Simulation summary

| formula | symmetry | functional | result |
|---|---|---|---|
| chalcopyrite MgGeAs$_2$ | - | r2SCAN meta-GGA | unit cell volume (16 atoms) 394.2 Å³; volume per atom 24.64 Å³ |
| Co1 Ge1 | Pm$\bar{3}$m | DFT (PBEsol) | volume of the unit cell 23.92 Å³; number of formula units Z 1 |
| TiTaAgAl5 | P4/mmm | r2SCAN meta-GGA | unit cell volume (Z = 1) 129.3 Å³ |
| Al1 Cu2 Ga1 O4 | P$\bar{3}$m1 | DFT-LDA | unit cell volume (8 atoms) 81.40 Å³ |